r²SCAN run on monoclinic ordered MgSiAs₁.₅P₀.₅ [C2, No. 5] finished: average ion-clamped dielectric constant = 8.50, orientationally averaged static dielectric constant ε(0) = 10.7, average polar phonon energy = 47 meV, ⟨ħω_ph⟩ = 30 meV
r2SCAN+rVV10 and r2SCAN run on rhombohedral ordered Mg₀.₅Hg₀.₅Te [R3m, No. 160] finished: average ion-clamped dielectric constant = 8.44
r²SCAN run on rhombohedral ZnHf(SO₄)₃ [R3c, No. 161] finished: average ion-clamped dielectric constant = 2.58
r²SCAN run on monoclinic TiNb₂O₇ [Cm, No. 8] finished: average ion-clamped dielectric constant = 5.14
r²SCAN run on Ba7SrTi8O24 [I4mm] finished: average ion-clamped dielectric constant = 5.46
r²SCAN run on orthorhombic MoCr₂Si₆ [C222, No. 21] finished: average ion-clamped dielectric constant = 27.02